Simulation summary

Lu<sub>2</sub>Si<sub>2</sub>S<sub>7</sub> [C2/m] by DFT-PBEsol -> conventional cell volume (Z = 2) 506.9 Å³
sinoite (Si<sub>2</sub>N<sub>2</sub>O) by DFT (LDA) -> conventional cell volume 232.3 Å³, number of atoms in the cell 20
Zr-Zn-Ga compound ZrZnGa<sub>2</sub> [P4/mmm] by DFT-PBEsol -> conventional cell volume 64.75 Å³, number of atoms in the cell 4
NbTi<sub>2</sub>SiC<sub>4</sub> [P3m1] by N12 -> conventional cell volume (8 atoms) 97.36 Å³, volume per atom 12.17 Å³
PdCd2In [P63/mmc] by DFT (r2SCAN) -> conventional cell volume (Z = 2) 161.8 Å³, volume per atom 20.22 Å³
Mg2SeTe [I-42d] by r²SCAN+D4 -> conventional cell volume (16 atoms) 472.0 Å³
tetragonal Ge4SSeTe2 [P4/mmm, tetragonal] by DFT-PBEsol -> conventional cell volume (8 atoms) 185.8 Å³
B<sub>3</sub>NP<sub>2</sub> [Imm2] by DFT-PBEsol -> conventional cell volume 114.1 Å³, number of formula units Z 2
Ga-Sn compound GaSn<sub>2</sub> [Fm-3m] by MACE-MPA-0 (machine-learned potential) -> conventional cell volume 333.7 Å³, number of formula units Z 4, volume per atom 27.81 Å³
Bi<sub>6</sub>PoTe<sub>2</sub> [P-3m1] by r²SCAN+D4 -> conventional cell volume (9 atoms) 311.4 Å³
elpasolite Cs<sub>2</sub>KCoF<sub>6</sub> by r²SCAN+U -> conventional cell volume 729.2 Å³, number of atoms in the cell 40
BaCaTi2O6 [R3m] by DFT-PBEsol -> conventional cell volume (hexagonal axes, 30 atoms) 365.6 Å³, volume per atom 12.19 Å³
Pb7CuSn24Te32 [Cm] by HSEsol -> conventional cell volume 4063 Å³, number of atoms in the cell 128
AgInW<sub>2</sub>O<sub>8</sub> (silver indium tungsten oxide) [P2/c] by DFT (r2SCAN) -> conventional cell volume (24 atoms) 302.2 Å³, volume per atom 12.59 Å³
TiZrTa<sub>2</sub>Ge<sub>2</sub> (titanium zirconium tantalum germanide) [I4mm] by hybrid DFT (HSE06) -> conventional cell volume 213.5 Å³, number of atoms in the cell 12
Fe2PdAg [I4/mmm] by DFT (r2SCAN) -> conventional cell volume (8 atoms) 113.9 Å³
Ba-Sr-Ca compound BaSr<sub>4</sub>Ca<sub>8</sub> [C2/m] by MACE-MPA-0 (machine-learned potential) -> conventional cell volume (Z = 2) 1236 Å³
As2SeS2 [Cc] by r²SCAN+rVV10 -> conventional cell volume 536.2 Å³, number of atoms in the cell 20
Li-Mo-Os-Al compound LiMoOsAl [F-43m] by PET-OMat-S (machine-learned potential) -> conventional cell volume (Z = 4) 223.4 Å³
Sc2Se2S [C2/m] by hybrid DFT (HSE06) -> conventional cell volume 462.2 Å³, number of atoms in the cell 20
LuInCu<sub>2</sub>Te<sub>4</sub> (lutetium indium copper telluride) [P2/m] by PET-OMat-S (machine-learned potential) -> conventional cell volume 222.9 Å³, number of formula units Z 1, volume per atom 27.86 Å³
SrSiN2 [Cmce] by PET-MAD-S 1.6 (machine-learned potential) -> conventional cell volume (Z = 8) 439.5 Å³
Na<sub>3</sub>TiF<sub>8</sub> (sodium titanium fluoride) [Cmcm] by DFT (r2SCAN) -> conventional cell volume 638.9 Å³, number of formula units Z 4
MgV2Rh3 [P4/mmm] by r²SCAN+rVV10 -> conventional cell volume 83.08 Å³, number of formula units Z 1